formula; symmetry; theory; result
Tb-Pd-Al compound TbPd₅Al₂; I4/mmm, tetragonal; r2SCAN; unit cell volume (Z = 2) 251.2 Å³
Zr-Sn compound ZrSn₂; I4/mcm, tetragonal; HSE06; "unit cell volume 314.4 Å³; number of atoms in the cell 12"
CN₂NbTi₂; I4mm, tetragonal; SevenNet-l3i5 (machine-learned potential); "unit cell volume 123.3 Å³; number of formula units Z 2"
lanthanum nickel zinc carbide (La₂NiZnC); P4/mmm, tetragonal; optB86b-vdW; "unit cell volume 104.1 Å³; number of formula units Z 1"